Q: What does r2SCAN give for Sr2TiNbO6 (I4/m, #87)?
A: The magnetic moment per atom is 0.00 μ_B/atom.

Q: What does r2SCAN give for CuSiS (P-3m1, #164)?
A: The density ρ is 3.84 g cm⁻³, the cohesive energy of the solid is 4.08 eV per atom and the electronic DOS g(EF) is 0.056 per eV per atom.